DFT results

Platinum-site lead in Pt2Si3 (space group P63/mmc) (x_Pb = 6.25%) was studied in r²SCAN, where its density of states within about 0.4 eV of the Fermi energy equals 0.251 states/eV per atom.
Within r2SCAN + spin-orbit coupling, electron carriers in Ti(SeO3)2 (space group P21/c) is found to have a thermoelectric power at 600 K and a carrier density of 1e+18 cm⁻³ of -763 uV/K, a thermoelectric power at 600 K and a carrier density of 1e+19 cm⁻³ of -565 uV/K, a thermoelectric power at 600 K and a carrier density of 1e+20 cm⁻³ of -368 uV/K and a thermoelectric power at 600 K and a carrier density of 1e+21 cm⁻³ of -175 uV/K.